DFT results

Task: estimate the r2SCAN result for Cu3NbSe2S2 in Cmm2 (at 600 K).
Answer: 50% quantile of the κ$_L$-weighted phonon frequency distribution 41 1/cm and 90% quantile of the κ$_L$-weighted phonon frequency distribution 65 1/cm

Task: estimate the r2SCAN result for ScMg$_5$Rh$_6$ in Cmmm.
Answer: bulk modulus K 131 GPa

Q: What does r2SCAN give for the (001) surface of Na2CrO4·4H2O in P21/c (ending in H over half a plane of Na and O)?
A: The surface energy σ is 0.29 J/m².

Q: What does r²SCAN+rVV10 give for Rb3PaV2Te6 in C2/m?
A: The E$_{hull}$ is 0.0 meV/atom, the cohesive energy per atom is 3.87 eV/atom, the density is 5.67 g/cc and the heat of formation with spin-orbit effects included is -1.023 eV/atom.

Task: estimate the r²SCAN with spin–orbit coupling result for alpha-tin(II) selenide in Pnma (remark: The undoped crystal's own electrons and holes change the coefficient by 10 μV/K or more up to 10¹⁸ per cm³ at 900 K, and the second set's often at heavier doping and lower temperature too. Those values hang on the gap, and on giving electrons and holes the same relaxation time. r2SCAN usually makes a gap too narrow. HSE06 gives these bands a gap of 1.01 eV).
Answer: undoped electrical conductivity over relaxation time along the a axis at 600 K 0.0013 ×10¹⁸ per Ω m s, undoped electrical conductivity over relaxation time along the a axis at 900 K 0.057 ×10¹⁸ per Ω m s, ratio of b-axis electrical conductivity to relaxation time at 600 K without doping 0.0023 ×10¹⁸ per Ω m s, ratio of b-axis electrical conductivity to relaxation time at 900 K without doping 0.069 ×10¹⁸ per Ω m s, undoped electrical conductivity over relaxation time along the c axis at 600 K 0.0021 ×10¹⁸ per Ω m s and undoped electrical conductivity over relaxation time along the c axis at 900 K 0.061 ×10¹⁸ per Ω m s

Task: estimate the r2SCAN result for YPd$_2$Al$_3$ in P6/mmm.
Answer: minimum Pd–Al interatomic distance 2.61 angstrom and minimum Y–Pd interatomic distance 3.10 angstrom

Task: estimate the r2SCAN result for a neutral Mo vacancy defect in Ta$_2$MoN$_3$ in P$\bar{6}$2m (36-atom host supercell, chemical potentials taken from the elemental phases).
Answer: E$_f$ 0.28 eV

Task: estimate the r²SCAN+U result for Mg$_2$VWO$_6$ in P1.
Answer: Curie point 62 K, mean-field transition temperature T$_{MF}$ 101 K, Curie-Weiss temperature θ$_{CW}$ 83 K, total magnon bandwidth W$_{mag}$ 91 meV, spin-wave stiffness 56 meV Å² and exchange stiffness A 0.64 pJ/m

Q: What does r2SCAN give for LiRuF$_6$ in R$\bar{3}$?
A: The pressure derivative of the band gap is -26.5 meV/GPa, the calculated band gap volume deformation potential is 0.45 eV, the calculated dE_g^dir/d ln V is 0.34 eV, the volume dependence of the magnetic moment, ∂ln m/∂ln V is 0.02 and the bulk modulus (K) is 17.0 GPa.

Q: What does r²SCAN+rVV10 give for cubic MgAl$_2$O$_4$ (100) grown on cubic RuAl (100) (remark: an idealized interface; this method failed its lab check)?
A: The inverse interfacial capacitance density in the static limit is -0.7 m²/F and the ΔEOT (relaxed ions) is -0.2 angstrom.

Q: What does r²SCAN+D4 give for Li$_2$Bi$_2$GaO$_5$(OH)$_5$ in P1?
A: The atomic volume is 10.1 Å^3/atom.

Task: estimate the HSE06 with spin–orbit coupling result for holes in Ag5VS4F2 in Amm2.
Answer: S (900 K, doping 1e+18 cm⁻³) 609 μV/K, S (900 K, doping 1e+19 cm⁻³) 545 μV/K, S (900 K, doping 1e+20 cm⁻³) 350 μV/K and S (900 K, doping 1e+21 cm⁻³) 163 μV/K

Q: What does r²SCAN+rVV10 and r²SCAN give for CuGa$_5$Te$_8$ in C2?
A: The maximum squared thickness-shear coupling factor is 0.1 %, the maximum clamped-film piezoelectric constant e$_{31}$,f is 0.07 C/m2 and the maximum energy harvesting figure of merit is 0.05 GPa.

Task: estimate the r²SCAN with spin–orbit coupling result for conduction-band electrons in indium oxyfluoride (InOF) in Fddd.
Answer: S (900 K, doping 1e+18 cm⁻³) -467 μV/K, S (900 K, doping 1e+19 cm⁻³) -273 μV/K and S (900 K, doping 1e+20 cm⁻³) -108 μV/K

Q: What does HSE06 give for Pb$_4$Cd$_2$Se$_5$Te in P$\bar{3}$m1 ((0001)-plane biaxial strain: +1.5%, cell clamped out of plane)?
A: The calculated smallest direct gap is 0.926 eV, the elastic strain energy is 4.603 meV/atom and the mean in-plane stress σ$_∥$ (positive = tensile) is 1.704 GPa.

Task: estimate the r2SCAN result for Nb$_3$Cu$_2$Tl$_2$ in P4/mmm.
Answer: atomic volume 19.2 Å^3/atom

Q: What does PBEsol give for ditantalum silicide (Ta$_2$Si) in P$\bar{3}$m1?
A: The lowest zone-centre optic mode frequency (negative when imaginary) is 117.1 1/cm.

Q: What does r²SCAN with spin–orbit coupling give for conduction-band electrons in MgTiTeO$_6$ in P$\bar{3}$1c?
A: The peak thermoelectric power factor per relaxation time at 300 K is 5.6 ×10¹⁰ W/(m K² s), the peak thermoelectric power factor per relaxation time at 600 K is 15 ×10¹⁰ W/(m K² s) and the peak thermoelectric power factor per relaxation time at 900 K is 19 ×10¹⁰ W/(m K² s).

Q: What does r²SCAN+rVV10 give for cubic Si (100) grown on hexagonal SrAgP (10$\bar{1}$0)?
A: The work of separation is 1.76 J/m², the shortest nearest-neighbour distance across the interface is 2.28 angstrom and the interface dipole potential is 1.08 eV.

Q: What does r2SCAN give for ZrFeSi in Pnma?
A: The density is 6.29 g/cc, the energy above the convex hull of competing phases is -41 meV/atom, the cohesive energy per atom is 5.71 eV/atom and the N(E$_F$) is 0.25 per eV per atom.

Q: What does HSE06 give for NaLi$_2$LuF$_6$ in R3?
A: The calculated E$_g$^dir is 9.24 eV.

Task: estimate the r²SCAN+rVV10 result for Rb3TeSe2 in P-62m.
Answer: density 3.65 g/cc, energy above the convex hull of competing phases 35 meV/atom and cohesive energy per atom 2.79 eV/atom

Task: estimate the r²SCAN+rVV10 result for a hole trapped by its own lattice distortion in CsCuS$_4$ in P2$_1$2$_1$2$_1$.
Answer: E$_{ST}$ 0.15 eV, height of the level above the top of the valence band 0.39 eV and lattice deformation energy 0.24 eV

Task: estimate the TM result for TaAu$_6$Al in P4/mmm (fixed TaPt$_6$Al cell).
Answer: average DOS within approximately ±0.2 eV of the Fermi level 0.507 states/eV per atom